Computed values

a-Ga15Ge20Se65 by r²SCAN+rVV10 (remark: a learned potential made the glass) => vibrational entropy at 300 K 4.69 k_B per atom, zero-point energy 28.6 meV/atom
amorphous 24.2Y2O3-38.5HfO2-37.3ZrO2 (mol%) by r²SCAN+rVV10 (remark: a learned potential made the glass) => vibrational entropy at 300 K 2.47 k_B per atom, zero-point energy 64.2 meV/atom
a-C78H22 (1.914 g/cm3) by r²SCAN+rVV10 (remark: a learned potential made the glass) => vibrational entropy at 300 K 0.690 k_B per atom, zero-point energy 194 meV/atom
amorphous 41.3TiO2-32.8HfO2-20.1ZrO2-5.8Nb2O5 (mol%) by r²SCAN+rVV10 (remark: a learned potential made the glass) => vibrational entropy at 300 K 2.21 k_B per atom, zero-point energy 71.7 meV/atom